Mg6HgO7 (magnesium mercury oxide) in I4/mmm
functional: r2SCAN
unit-cell volume: 290.6 Å³
number of formula units Z: 2
volume per atom: 10.38 Å³

SrTaH7 (strontium tantalum hydride) in P21/m
functional: HSE06
unit-cell volume: 178.2 Å³
number of atoms in the cell: 18
volume per atom: 9.899 Å³

Bi2STeCl2 in P3m1
functional: rVV10
unit-cell volume: 185.7 Å³
number of formula units Z: 1

Hf4C3N in Pm-3m
functional: PBEsol
unit-cell volume (Z = 1): 95.90 Å³
volume per atom: 11.99 Å³

MgLa2Y intermetallic in I-4m2
functional: r2SCAN
unit-cell volume (Z = 2): 260.4 Å³

MgCePt2P2 in P-3m1
functional: r2SCAN
unit-cell volume: 108.4 Å³
number of atoms in the cell: 6

K2TiSi3O9 in P63/m
functional: r2SCAN
unit-cell volume (30 atoms): 395.7 Å³

ZrMoAl6 intermetallic in P4/mmm
functional: r2SCAN
unit-cell volume (8 atoms): 128.2 Å³

BaNb3S6 in P-62m
functional: r2SCAN
unit-cell volume: 232.4 Å³
number of atoms in the cell: 10

bcc Ag
functional: PET-OMat-S (machine-learned potential)
unit-cell volume: 35.81 Å³
number of atoms in the cell: 2

Au4Sn3Sb in Pmm2
functional: HSE06
unit-cell volume (8 atoms): 177.5 Å³
volume per atom: 22.19 Å³

RuAl5 intermetallic in P-3m1
functional: r2SCAN
unit-cell volume (6 atoms): 92.26 Å³

ScZr3O (scandium zirconium oxide) in Pm-3m
functional: PBEsol
unit-cell volume: 90.95 Å³
number of formula units Z: 1

MnPd8 intermetallic in I4/mmm
functional: PBEsol
unit-cell volume: 259.8 Å³
number of atoms in the cell: 18

WMoGeSi3 in P4mm
functional: PBE
unit-cell volume: 84.51 Å³
number of atoms in the cell: 6
volume per atom: 14.08 Å³

Sc3Al intermetallic in Pm-3m
functional: SevenNet-0 (machine-learned potential)
unit-cell volume (Z = 1): 86.65 Å³